Calculated properties

HSE12s run on orthorhombic Hf3PbC (Cmcm) finished: electronic density of states near the Fermi level (within about 0.2 eV) = 0.361 states/eV per atom
r2SCAN meta-GGA run on LaNi3 (R-3m) finished: Ni–Ni nearest-neighbor distance = 2.39 Å, minimum lanthanum–nickel bond distance d_min = 2.65 Å
DFT (PBEsol) run on cubic trimanganese silicide (Mn3Si) (Pm-3m), in the Mn3Ge lattice finished: B_0 = 188 GPa
vdW-DF-cx run on tetragonal YCu4Zn2 (I4/mmm), (100) face, film 15.9 angstroms in thickness finished: E_vac − E_F = 4.0 eV
r2SCAN meta-GGA run on orthorhombic Cd4Te3S (Pmm2) finished: orientationally averaged static dielectric constant ε(0) = 10.5, average polar phonon energy = 24 meV, average phonon energy ⟨ħω⟩ = 15 meV
r2SCAN meta-GGA run on tetragonal La2Pt4Zn3Sn (P-4m2), Sn-119 Moessbauer spectrometry finished: Sn isomer shift δ (vs. CaSnO3 or SnO2) = 1.65 mm/s, QS(Sn) = 0.36 mm/s, electric field gradient V_zz at Sn = -4.36 ×10²¹ V/m², EFG asymmetry (Sn) = 0.00
DFT (PBEsol) run on trigonal Ni2CuAl3 (P-3m1) (remark: without LO-TO splitting) finished: highest phonon wavenumber at q = 0 (without LO–TO splitting) = 338 cm⁻¹
r2SCAN+SOC run on triclinic Ag2Te4O11 (P-1) (remark: The holes are so heavy that they may hop rather than move in bands, which the calculation assumes) finished: undoped thermopower at 900 K with ∇T along the direction of best electrical conduction = -915 uV/K, undoped Seebeck coefficient along the second-best conducting direction at 900 K = -976 uV/K, undoped Seebeck coefficient along the third-best conducting direction at 900 K = -825 uV/K
r2SCAN+rVV10 run on tetragonal Ba3SrS4 (P4/mmm), (001) face, outermost layer SrS, subsurface BaS, from the bulk band edges finished: surface ionization energy = 5.1 eV
r2SCAN+U, under hydrostatic pressure run on triclinic Cs12Cu5V6O24 (P-1) finished: bulk modulus under hydrostatic pressure = 21 GPa
r2SCAN meta-GGA run on perovskite NaSbO3 (Pnma), (100) surface finished: surface energy per unit area = 1.4 J/m²
HSE06+SOC run on cubic Sr6ZrO8 (Fm-3m), mobile holes (h⁺) finished: thermopower S with 1e+18 carriers/cm³ at room temperature = 774 uV/K, thermopower S with 1e+19 carriers/cm³ at room temperature = 576 uV/K, thermopower S with 1e+20 carriers/cm³ at room temperature = 378 uV/K, thermopower S with 1e+21 carriers/cm³ at room temperature = 185 uV/K